Computed values

orthorhombic Y4SnCSb (No. 63) | DFT-r2SCAN | Fermi-level DOS projected onto Y 4d orbitals (per eV per Y atom) 0.91 | Fermi-level DOS projected onto Sn 5s orbitals (per eV per Sn atom) 0.009 | Fermi-level DOS projected onto Sn 5p orbitals (per eV per Sn atom) 0.10 | Fermi-level DOS projected onto C 2p orbitals (per eV per C atom) 0.068 | Fermi-level DOS projected onto Sb 5s orbitals (per eV per Sb atom) 0.008 | Fermi-level DOS projected onto Sb 5p orbitals (per eV per Sb atom) 0.057
orthorhombic RbNb3O8 (No. 59) | DFT-r2SCAN | a-axis hole effective mass 3.2 m_e | hole effective mass along b 11 m_e
trigonal V3MnGa2C2 (No. 156), Ti dopant on a Mn site, on 1 of 4 sublattice sites | r²SCAN+rVV10 | DOS near EF (about ±0.4 eV) 0.528 states/eV per atom | spin polarization ratio near the Fermi energy 1.39 % | highest spin moment of any atom 2.685 Bohr magnetons
rhombohedral ZrTi3Se8 (No. 166) | r²SCAN+rVV10 | Q_LSP (−ε′/ε″) at 633 nm 0.15 | solar absorptance of an opaque sample 60 % | visible light transmittance of a 10 nm film 56 % | hyperbolic spectral bandwidth Δ(ħω) 0.00 eV | average imaginary part of the interband relative permittivity (800–2500 nm) 11